2M-tungsten disulfide by r2SCAN+D4 -> theoretical band gap 0.00 eV [expt.: WS2 (2H, P63/mmc): band gap = 1.35 eV (single crystal, 300 K, indirect, optical absorption)]
La₃TlN (No. 221) by r²SCAN -> resistivity at 300 K of a square wire 8 nm wide in r2SCAN 59.0 μΩ cm